Computed values

Calculations on RhVHf2 (Cmmm) with MACE-MPA-0 (machine-learned potential) yield a unit cell volume of 281.6 Å³, a number of formula units Z of 4 and a volume per atom of 17.60 Å³.
With HSE06 hybrid DFT, we obtain for Cu3VY2 (R-3m) a unit cell volume (hexagonal axes, 18 atoms) of 335.9 Å³ and a volume per atom of 18.66 Å³.
With GGA-PBEsol, we obtain for Cr10WRe (P-1) a cell volume (Z = 1) of 142.6 Å³.
With HSE06 hybrid DFT, we obtain for ordered Mg0.5Cd0.5S (P-4m2) a unit-cell volume of 192.4 Å³ and a number of atoms in the cell of 8.
Calculations on Cd8ZnBeS4Te6 (Pm) with r2SCAN meta-GGA yield a cell volume V (20 atoms) of 583.2 Å³ and a volume per atom of 29.16 Å³.
Calculations on β-quartz SiO2 with r2SCAN meta-GGA yield a conventional cell volume (Z = 3) of 123.0 Å³.
Calculations on orthorhombic SnAg3 with GGA-PBEsol yield a cell volume V of 145.3 Å³ and a number of atoms in the cell of 8.
With PET-OMAD-S (machine-learned potential), we obtain for AgSnSb (Ima2) a unit cell volume (Z = 4) of 278.1 Å³.